According to PET-OMAD-S+D3(BJ) (machine-learned potential), TiSi<sub>3</sub>C<sub>4</sub> [P3m1] has a cell volume (8 atoms) of 86.22 Å³.
At the DFT (PBE) level, TiCoSi [Pnma] shows a cell volume (Z = 4) of 156.4 Å³.